| formula | symmetry | case | functional | remark | result |
|---|---|---|---|---|---|
| (100) AlBa2LaTe5 surface | Cmc2_1, no. 36 | terminated by a half-occupied layer of AlBa2LaTe5 over AlBa2LaTe5 | r2SCAN+rVV10 | - | shift of the outer Al atoms toward the vacuum, relative to the slab midplane -0.57 angstrom; shift of the outer Ba atoms toward the vacuum, relative to the slab midplane -0.19 angstrom; shift of the outer La atoms toward the vacuum, relative to the slab midplane -0.28 angstrom |
| eta-Cu2In | P63/mmc | (11-23) surface, ending in half a plane of CuIn over Cu | r2SCAN meta-GGA | - | shift of the outer Cu atoms toward the vacuum, relative to the slab midplane -0.80 angstrom; shift of the outer In atoms toward the vacuum, relative to the slab midplane -0.31 angstrom |
| (001) beta-BaP2Zn2 surface | - | terminated by a half-occupied layer of Ba over P | r2SCAN meta-GGA | The ionisation energy lies outside the usual range, so it may be wrong | shift of the outer Ba atoms toward the vacuum, relative to the slab midplane -0.59 angstrom |
| CaZnOS | P63mc | (10-10) surface, ending in half a plane of Zn2O2 over CaS | r2SCAN meta-GGA | - | shift of the outer Zn atoms toward the vacuum, relative to the slab midplane -0.59 angstrom; shift of the outer O atoms toward the vacuum, relative to the slab midplane -0.42 angstrom |
| (100) Hg2Mg3Se5 surface | I-4m2, no. 119 | terminated by Hg2Mg3Se5 over Hg2Mg3Se5 | r2SCAN+rVV10 | - | shift of the outer Mg atoms toward the vacuum, relative to the slab midplane -0.45 angstrom; shift of the outer Hg atoms toward the vacuum, relative to the slab midplane -0.55 angstrom |
| (101) LaOs2Si2 surface | I4/mmm, no. 139 | terminated by Si over Os | r2SCAN meta-GGA | - | shift of the outer Si atoms toward the vacuum, relative to the slab midplane 0.06 angstrom |
| BaHf2F11 | Ibam | (010) surface, ending in half a plane of BaF over 2 F | r2SCAN meta-GGA | - | shift of the outer Ba atoms toward the vacuum, relative to the slab midplane -0.39 angstrom; shift of the outer F atoms toward the vacuum, relative to the slab midplane -0.16 angstrom |
| CaPdAl | Pbcm | (100) surface, ending in Ca over Pd | r2SCAN meta-GGA | - | shift of the outer Ca atoms toward the vacuum, relative to the slab midplane -0.03 angstrom |
| (110) Heusler AlPd2Ti surface | - | terminated by AlPd2Ti over AlPd2Ti | r2SCAN meta-GGA | - | shift of the outer Pd atoms toward the vacuum, relative to the slab midplane -0.12 angstrom; shift of the outer Ti atoms toward the vacuum, relative to the slab midplane 0.04 angstrom; shift of the outer Al atoms toward the vacuum, relative to the slab midplane -0.05 angstrom |
| (0001) AsNa3 surface | P6_3/mmc, no. 194 | terminated by Na over NaAs | r2SCAN meta-GGA | - | shift of the outer Na atoms toward the vacuum, relative to the slab midplane -0.09 angstrom |
| (10-10) MgO6Ru2 surface | P321, no. 150 | terminated by O over 2 O and MgRu | r2SCAN meta-GGA | - | shift of the outer O atoms toward the vacuum, relative to the slab midplane 0.02 angstrom |
| (001) I4InNa surface | P2_1/c, no. 14 | terminated by I over I and Na | r2SCAN+rVV10 | - | shift of the outer I atoms toward the vacuum, relative to the slab midplane 0.08 angstrom |